Calculated properties

Si5O(PO4)6 (R-3), Al on Si's site, site 6c at 0 0 0.43, in the growth that favours it most
functional: r2SCAN with HSE06 band edges
remark: further charges may be stable
defect formation energy of the 0 charge state for E_F at the valence band edge: 1.75 eV
defect formation energy of the -1 charge state for E_F at the valence band edge: 3.47 eV

SrGa2Si2O8 (C2/c), Pm on Sr's site, in the growth that favours it most
functional: r2SCAN with HSE06 band edges
defect formation energy of the +1 charge state for E_F at the valence band edge: -3.18 eV
defect formation energy of the -1 charge state for E_F at the valence band edge: 6.44 eV

Lu2O3 (Ia-3), Hf on Lu's site, site 8a at 0 0 0, in the growth that favours it most
functional: r2SCAN with HSE06 band edges
remark: further charges may be stable
defect formation energy of the +1 charge state for E_F at the valence band edge: -4.49 eV
defect formation energy of the -1 charge state for E_F at the valence band edge: 5.98 eV

SrMgB2O5 (P21/c), B vacancy, site 4e at 0.18 0.09 0.43, in the growth that favours it most
functional: r2SCAN with HSE06 band edges
defect formation energy of the +2 charge state for E_F at the valence band edge: 1.81 eV
defect formation energy of the +1 charge state for E_F at the valence band edge: 2.31 eV
defect formation energy of the 0 charge state for E_F at the valence band edge: 4.05 eV
defect formation energy of the -1 charge state for E_F at the valence band edge: 6.65 eV
defect formation energy of the -2 charge state for E_F at the valence band edge: 10.35 eV
defect formation energy of the -3 charge state for E_F at the valence band edge: 14.15 eV

SrCuScS3 (Cmcm), Mg-for-Sc substitution (MgSc), in the growth limit that most favours this defect
functional: r2SCAN with HSE06 band edges
defect formation energy of the 0 charge state for E_F at the valence band edge: 0.92 eV
defect formation energy of the -1 charge state for E_F at the valence band edge: 0.95 eV

Ruddlesden-Popper Sr2TiO4 (I4/mmm), N on O's site, site 4c at 0 0.5 0, in the growth that favours it most
functional: r2SCAN with HSE06 band edges
remark: further charges may be stable
defect formation energy of the +3 charge state for E_F at the valence band edge: -2.11 eV
defect formation energy of the +2 charge state for E_F at the valence band edge: -0.96 eV
defect formation energy of the +1 charge state for E_F at the valence band edge: 0.55 eV
defect formation energy of the 0 charge state for E_F at the valence band edge: 1.87 eV
defect formation energy of the -1 charge state for E_F at the valence band edge: 3.51 eV

AgIn3P2Te2 (P-4m2), F on Te's site, in the growth that favours it most
functional: r2SCAN+rVV10 with HSE06 band edges
remark: further charges may be stable
defect formation energy of the +1 charge state for E_F at the valence band edge: 0.65 eV
defect formation energy of the -1 charge state for E_F at the valence band edge: 1.98 eV

MgPd₂PtO₆ (Cmmm), Pd-site Sm, reservoirs: phases into which the host would decompose
functional: r2SCAN with HSE06 band edges
defect formation energy of the 0 charge state for E_F at the valence band edge: 2.31 eV
defect formation energy of the -1 charge state for E_F at the valence band edge: 2.33 eV

stannite Ag2CdGeSe4, vacancy on the Ge sublattice (VGe), in the growth limit that most favours this defect
functional: r2SCAN+rVV10 with HSE06 band edges
defect formation energy of the +2 charge state for E_F at the valence band edge: 1.60 eV
defect formation energy of the +1 charge state for E_F at the valence band edge: 1.93 eV
defect formation energy of the -3 charge state for E_F at the valence band edge: 5.18 eV

Bi3SbO7 (P-1), O interstitial (O_i), in the growth limit that most favours this defect
functional: r2SCAN with HSE06 band edges
remark: further charges may be stable
defect formation energy of the 0 charge state for E_F at the valence band edge: 2.64 eV
defect formation energy of the -1 charge state for E_F at the valence band edge: 3.97 eV
defect formation energy of the -2 charge state for E_F at the valence band edge: 4.93 eV

HgBeSe2 (I-42d), N-for-Se substitution (NSe), in the growth limit that most favours this defect
functional: r2SCAN with HSE06 band edges
remark: further charges may be stable
defect formation energy of the +1 charge state for E_F at the valence band edge: 2.99 eV
defect formation energy of the -1 charge state for E_F at the valence band edge: 3.38 eV

Ba4Nb2O9 (P6_3/m), K-for-Ba substitution (KBa), Wyckoff 4f, x = 1/3, y = 2/3, z = 0.14, chemical potentials most favourable to this defect
functional: r2SCAN with HSE06 band edges
remark: further charges may be stable
defect formation energy of the +1 charge state for E_F at the valence band edge: 0.02 eV
defect formation energy of the 0 charge state for E_F at the valence band edge: 1.19 eV
defect formation energy of the -1 charge state for E_F at the valence band edge: 2.24 eV

Cu4CdZnSn2S8 (P-42m), H interstitial (H_i), in the growth limit that most favours this defect
functional: r2SCAN with HSE06 band edges
remark: further charges may be stable
defect formation energy of the +1 charge state for E_F at the valence band edge: 0.84 eV
defect formation energy of the -1 charge state for E_F at the valence band edge: 2.97 eV

tetradymite (Bi2Te2S), vacancy on the Te sublattice (VTe), in the growth limit that most favours this defect
functional: r2SCAN+rVV10 with HSE06 band edges
remark: further charges may be stable
defect formation energy of the +2 charge state for E_F at the valence band edge: 0.15 eV
defect formation energy of the +1 charge state for E_F at the valence band edge: 0.90 eV
defect formation energy of the 0 charge state for E_F at the valence band edge: 1.31 eV

aluminum thiophosphate (P-42c), F-for-S substitution (FS), in the growth limit that most favours this defect
functional: r2SCAN+rVV10 with HSE06 band edges
defect formation energy of the +1 charge state for E_F at the valence band edge: 1.14 eV
defect formation energy of the 0 charge state for E_F at the valence band edge: 1.91 eV
defect formation energy of the -1 charge state for E_F at the valence band edge: 3.85 eV

wurtz-stannite Cu2CdSiS4, Si on the Cu site (SiCu), in the growth limit that most favours this defect
functional: r2SCAN with HSE06 band edges
defect formation energy of the -3 charge state for E_F at the valence band edge: 9.87 eV